Simulation summary

Ti3Mo2Zn, (101) slab, ~9 Å slab cut parallel to {310} of the cubic parent structure, with V occupying the outermost Ti sites / hybrid DFT (HSE06) / theoretical energy band gap: 0.00 eV
KNbO3 (P4mm), -1.5% uniaxial strain along [001] / DFT (PBEsol) / theoretical energy band gap: 1.55 eV
BS (P63mc) / hybrid DFT (HSE06) / theoretical energy band gap: 0.00 eV [lab value: BS (rhombohedral (r-BS), R-3m): optical gap = 3.1 eV (powder, absorption onset at 400 nm, p-type, UV-vis absorption)]
Sc4Bi3Se (Cmmm, no. 65), Cmmm site ordering / DFT (r2SCAN) / theoretical energy band gap: 0.00 eV